Simulation summary

Within r2SCAN+rVV10 with HSE06 band edges, Co on Cu's site in Cu2GaAlTe4 in I-4 (site 2c at 0 0.5 0.25, in the growth that favours it most) is found to have a formation energy (charge +1, Fermi level at VBM) of 0.12 eV, a formation energy (charge 0, Fermi level at VBM) of 0.61 eV, a formation energy (charge -1, Fermi level at VBM) of 2.35 eV and a formation energy (charge -2, Fermi level at VBM) of 4.42 eV.

Within r2SCAN+rVV10 with HSE06 band edges, europium on the thulium site (EuTm) in TmOI in P4/nmm (under the most favorable growth conditions for the defect) is found to have a formation energy (charge 0, Fermi level at VBM) of 0.69 eV and a formation energy (charge -1, Fermi level at VBM) of 2.65 eV.

Calcium on the silicon site (CaSi) in 3C-SiC in F4̄3m (under the most favorable growth conditions for the defect) was studied in r2SCAN with HSE06 band edges, where its formation energy (charge +2, Fermi level at VBM) equals 5.45 eV, its formation energy (charge +1, Fermi level at VBM) equals 5.29 eV, its formation energy (charge 0, Fermi level at VBM) equals 6.25 eV, its formation energy (charge -1, Fermi level at VBM) equals 7.69 eV and its formation energy (charge -2, Fermi level at VBM) equals 9.65 eV.

Sn on In's site in Cu2InAlTe4 in I-42m (in the growth that favours it most) was studied in r2SCAN+rVV10 with HSE06 band edges, where its formation energy (charge +1, Fermi level at VBM) equals 0.03 eV, its formation energy (charge 0, Fermi level at VBM) equals 0.68 eV and its formation energy (charge -1, Fermi level at VBM) equals 1.68 eV.

Within r2SCAN+rVV10 with HSE06 band edges, interstitial sulfur (Sᵢ) in Pt₂SnS₆ in C2/m (under the most favorable growth conditions for the defect) (remark: further charges may be stable) is found to have a formation energy (charge 0, Fermi level at VBM) of 1.26 eV, a formation energy (charge -1, Fermi level at VBM) of 3.83 eV and a formation energy (charge -2, Fermi level at VBM) of 5.33 eV.

Within r2SCAN with HSE06 band edges, Mo vacancy in Sr2MgMoO6 in I4/m (in the growth that favours it most) (remark: further charges may be stable) is found to have a formation energy (charge -2, Fermi level at VBM) of 11.34 eV, a formation energy (charge -3, Fermi level at VBM) of 14.16 eV, a formation energy (charge -4, Fermi level at VBM) of 16.74 eV, a formation energy (charge -5, Fermi level at VBM) of 19.35 eV and a formation energy (charge -6, Fermi level at VBM) of 21.88 eV.

An interstitial hydrogen atom (Hᵢ) in Cu₆SnWSe₈ in F4̄3m (under the most favorable growth conditions for the defect) was studied in r2SCAN with HSE06 band edges, where its formation energy (charge +1, Fermi level at VBM) equals 0.86 eV and its formation energy (charge -1, Fermi level at VBM) equals 2.69 eV.

Lithium on the magnesium site (LiMg) in MgCdO₂ in R3̄m (under the most favorable growth conditions for the defect) was studied in r2SCAN with HSE06 band edges, where its formation energy (charge +1, Fermi level at VBM) equals 1.36 eV, its formation energy (charge 0, Fermi level at VBM) equals 1.40 eV and its formation energy (charge -1, Fermi level at VBM) equals 2.10 eV.

Within r2SCAN with HSE06 band edges, a vacancy on the copper sublattice (VCu) in CuHg₂AlS₄ in I4̄ (under the most favorable growth conditions for the defect) is found to have a formation energy (charge +1, Fermi level at VBM) of 1.05 eV, a formation energy (charge 0, Fermi level at VBM) of 0.92 eV and a formation energy (charge -1, Fermi level at VBM) of 0.97 eV.

A lutetium-on-thallium antisite defect (LuTl) in TlLuTe₂ in R3̄m (under the most favorable growth conditions for the defect) was studied in r2SCAN+rVV10 with HSE06 band edges (remark: further charges may be stable), where its formation energy (charge +2, Fermi level at VBM) equals 0.98 eV, its formation energy (charge +1, Fermi level at VBM) equals 1.88 eV and its formation energy (charge 0, Fermi level at VBM) equals 2.83 eV.

Within r2SCAN with HSE06 band edges, an interstitial hydrogen atom (Hᵢ) in Ba₂GeO₄ in P2₁/c (under the most favorable growth conditions for the defect) is found to have a formation energy (charge +1, Fermi level at VBM) of -2.23 eV and a formation energy (charge -1, Fermi level at VBM) of 5.84 eV.

A vacancy on the magnesium sublattice (VMg) in Mg₂GeSiN₄ in Pmn2₁ (under the most favorable growth conditions for the defect) was studied in r2SCAN with HSE06 band edges, where its formation energy (charge +4, Fermi level at VBM) equals 4.85 eV, its formation energy (charge +3, Fermi level at VBM) equals 5.33 eV, its formation energy (charge +2, Fermi level at VBM) equals 5.34 eV, its formation energy (charge -1, Fermi level at VBM) equals 6.76 eV and its formation energy (charge -2, Fermi level at VBM) equals 8.85 eV.

A vacancy on the platinum sublattice (VPt) in tetragonal PtS (under the most favorable growth conditions for the defect) was studied in r2SCAN with HSE06 band edges, where its formation energy (charge -2, Fermi level at VBM) equals 3.05 eV.

A vacancy on the mercury sublattice (VHg) in Mg₃HgO₄ in Cmmm (assuming phase equilibrium with the bulk decomposition products) was studied in r2SCAN with HSE06 band edges (remark: further charges may be stable), where its formation energy (charge +2, Fermi level at VBM) equals 2.34 eV, its formation energy (charge -1, Fermi level at VBM) equals 1.73 eV and its formation energy (charge -2, Fermi level at VBM) equals 2.53 eV.

Within r2SCAN with HSE06 band edges, chlorine on the sulfur site (ClS) in SrB₂S₄ in P2₁/c (Wyckoff position 4e (0.27, 0.01, 0.86), at the chemical potential limit most favorable to the defect) (remark: further charges may be stable) is found to have a formation energy (charge +1, Fermi level at VBM) of -0.41 eV, a formation energy (charge 0, Fermi level at VBM) of 1.73 eV and a formation energy (charge -1, Fermi level at VBM) of 3.73 eV.

Within r2SCAN with HSE06 band edges, a vacancy on the oxygen sublattice (VO) in Pr₂O₂Te in I4/mmm (under the most favorable growth conditions for the defect) (remark: further charges may be stable) is found to have a formation energy (charge +2, Fermi level at VBM) of -2.20 eV, a formation energy (charge +1, Fermi level at VBM) of -1.46 eV and a formation energy (charge 0, Fermi level at VBM) of 0.26 eV.

A vacancy on the oxygen sublattice (VO) in CaY₂ZrO₆ in R3 (9b site (0.06, 0.67, 0.27), under growth conditions most favorable to the defect) was studied in r2SCAN with HSE06 band edges (remark: further charges may be stable), where its formation energy (charge +2, Fermi level at VBM) equals -6.41 eV, its formation energy (charge +1, Fermi level at VBM) equals -3.14 eV, its formation energy (charge 0, Fermi level at VBM) equals 1.29 eV, its formation energy (charge -1, Fermi level at VBM) equals 6.91 eV and its formation energy (charge -2, Fermi level at VBM) equals 12.83 eV.

Within r2SCAN with HSE06 band edges, aluminum on the silicon site (AlSi) in chalcopyrite-type BeSiP₂ (under the most favorable growth conditions for the defect) is found to have a formation energy (charge 0, Fermi level at VBM) of 1.24 eV and a formation energy (charge -1, Fermi level at VBM) of 1.33 eV.

Mn on Si's site in α-Si3N4 in P31c (site 6c at 0.08 0.51 0, in the growth that favours it most) was studied in r2SCAN with HSE06 band edges (remark: further charges may be stable), where its formation energy (charge 0, Fermi level at VBM) equals 2.52 eV, its formation energy (charge -1, Fermi level at VBM) equals 4.90 eV, its formation energy (charge -2, Fermi level at VBM) equals 8.60 eV and its formation energy (charge -3, Fermi level at VBM) equals 15.41 eV.

Fluorine on the oxygen site (FO) in Ca₁₁Al₁₄O₃₂ in C2 (Wyckoff 4c, x = 0.22, y = 0.3, z = 0.63, in the chemical potential limit that most favors the defect) was studied in r2SCAN with HSE06 band edges, where its formation energy (charge +1, Fermi level at VBM) equals -3.58 eV and its formation energy (charge -1, Fermi level at VBM) equals 5.85 eV.

Nitrogen on the oxygen site (NO) in delafossite AgInO₂ in R3̄m (assuming phase equilibrium with the bulk decomposition products) was studied in r2SCAN with HSE06 band edges (remark: further charges may be stable), where its formation energy (charge 0, Fermi level at VBM) equals 5.14 eV and its formation energy (charge -1, Fermi level at VBM) equals 5.88 eV.

Within r2SCAN with HSE06 band edges, chlorine on the oxygen site (ClO) in LuTaO₄ in I4₁/a (under the most favorable growth conditions for the defect) (remark: further charges may be stable) is found to have a formation energy (charge +1, Fermi level at VBM) of -1.51 eV and a formation energy (charge 0, Fermi level at VBM) of 2.87 eV.

Lithium on the cadmium site (LiCd) in Cd₄BeS₅ in I4̄ (under the most favorable growth conditions for the defect) was studied in r2SCAN with HSE06 band edges (remark: further charges may be stable), where its formation energy (charge +1, Fermi level at VBM) equals 0.79 eV and its formation energy (charge -1, Fermi level at VBM) equals 1.54 eV.

Interstitial titanium (Tiᵢ) in tetragonal PbTiO₃ in P4mm (under the most favorable growth conditions for the defect) was studied in r2SCAN with HSE06 band edges, where its formation energy (charge +1, Fermi level at VBM) equals 3.87 eV and its formation energy (charge 0, Fermi level at VBM) equals 6.70 eV.